Simulation summary

compound & symmetry & method & volume of the conventional unit cell (6 atoms) [Å³] \\
\hline
ScTiO & P4/nmm & MACE-MPA-0 (machine-learned potential) & 79.32 \\